Calculated properties

Calculations on a film of a-ScO0.91N0.39 on SiGe with dielectric-dependent PBE0 (remark: a learned potential made the glass; this method failed its lab check) yield a theoretical insulator band gap of 3.968 eV.
Calculations on Ni4Sc3B4C3 (space group I4/mmm) with r2SCAN yield an average Bader charge of Sc of 1.78 e, an average Bader charge of Ni of -0.13 e, an average Bader charge of B of 0.55 e and an average Bader charge of C of -2.34 e.
With r2SCAN, we obtain for SrLi6F8 (space group R-3) a lowest optical phonon frequency at Γ (imaginary shown as negative) of 132.0 1/cm, an orientationally averaged electronic relative permittivity ε_r,∞ of 1.991, a mean long-wavelength refractive index of 1.411 and an optical birefringence (extraordinary minus ordinary) of -0.003.
Calculations on (NH4)2Cu2P6O18·8H2O (space group P-1) with r²SCAN+U+rVV10 yield a V_zz(N) of 0.54 ×10²¹ V/m², an electric field gradient asymmetry η at the nitrogen nucleus of 0.86, a magnitude of the N quadrupole coupling constant of 0.267 MHz and a highest-frequency N NQR line of 0.258 MHz.